Computed values

| crystal | space group | case | theory | WF [eV] |
|---|---|---|---|---|
| LiY2TlO | P4/mmm | (101) surface | DFT (r2SCAN) | 3.12 |
| TaNbTc2 | Fm-3m | (2 1 0) slab | DFT (r2SCAN) | 4.04 |